Computed values

DFT-r2SCAN predicts that AlBAs₂ (R3m, no. 160) has a unit-cell volume (hexagonal axes) of 219.6 Å³ and a number of atoms in the cell of 12.
DFT (LDA) gives niobium phosphide (P6̄m2, no. 187) a unit-cell volume (2 atoms) of 30.69 Å³ and a volume per atom of 15.35 Å³.
DFT-r2SCAN predicts that Tl₃Sb (Pm3̄m, no. 221) has a unit-cell volume of 121.5 Å³ and a number of formula units Z of 1.
LDA+SOC gives TaPd (P4/nmm) a unit-cell volume (Z = 2) of 62.92 Å³.